Calculated properties

r²SCAN+rVV10 predicts that triclinic Cs4PtP2S8 (P-1) has a C45 of 0.3 GPa, a C46 of -0.2 GPa and a C56 of -1.6 GPa. rVV10 predicts that a neutral vacant S site (Va_{S}) (site 7 of 7) in rhombohedral Nb3MoS7Se (R3m) (36-atom cell, from the pure elements) has an energy of formation of 2.51 eV. the RPA on the volume (on r²SCAN's orbitals) gives tetragonal Ba3Zr2O7 (I4/mmm) a volume in the random-phase approximation of 16.02 Å3/atom. HSE06+D3 predicts that monoclinic POF (P2_1) (+2.4% uniaxial strain along [001]) has an average electron effective mass of 1.29 mₑ. r2SCAN predicts that orthorhombic NaUO2(BO3) (Pbcm) has an oxygen 2p occupation number per atom of 4.6 and a centre of gravity of the occupied O 2p states with respect to the top of the valence band of -2.52 eV. r2SCAN predicts that CaIr12B6 (R-3m) has a R(450 nm) of 56 %, a R(550 nm) of 56 %, a R(633 nm) of 58 % and a R(650 nm) of 58 %. r2SCAN gives rhombohedral BaMgZnGa (R3m) a CIE L* of 77, an a* of 5, a yellowness (b*) of -2 and a CIELAB chroma of 5. r2SCAN predicts that monoclinic Ca2Zn (C2/m) has a hull distance of 11 meV atom⁻¹, a cohesive energy (E_coh) of 2.04 eV atom⁻¹ and a ρ_calc of 2.53 g cm⁻³. PBEsol gives Ag-site Pd (Pd_{Ag}) in tetragonal AgInGa5 (P4/mmm) (1 in 8) a substitutional energy of -1.16 eV. r2SCAN predicts that monoclinic Y3Ir2Sn4 (C2/m) has a C46 of 3.2 GPa. PET-OMAD-S (machine-learned potential) gives NaTlSSe (I212121) a highest Γ-point phonon frequency of the simulation cell of 275.8 cm^-1. optB88-vdW predicts that the orthorhombic La2Ni2Ga (100) surface (Cmmm) (3.9 Å film) (remark: doubtful: it includes the strain energy of another functional's geometry) has a surface energy γ of 1.29 J m⁻². r2SCAN gives cubic MgPt6Cu (Fm-3m) an interband contribution to ε2 at 3 eV of 10 and an interband contribution to ε2 at 5 eV of 4.4. r2SCAN predicts that triclinic Hf3ZrO8 (P-1) has a bulk/shear modulus ratio of 2.01, a longitudinal wave speed cL of 6.11 km s⁻¹, a S-wave velocity VS of 3.34 km s⁻¹, an average sound velocity of 3.72 km s⁻¹, a Debye temperature TD of 490 K and a κph,min of 1.4 W m-1 K-1. r2SCAN predicts that rhombohedral Sr4Th3PuN8 (R-3m) has a net magnetic moment μ of 0.25 μB per atom. HSE06 gives a vacant F site (Va_{F}) in cubic CaF2 (Fm-3m) a (0/+) thermodynamic transition level above the valence band edge of 7.61 eV, a (0/+) thermodynamic transition level below the conduction band edge of 1.84 eV, a (-/0) thermodynamic transition level above the valence band edge of 8.55 eV and a (-/0) thermodynamic transition level below the conduction band edge of 0.90 eV.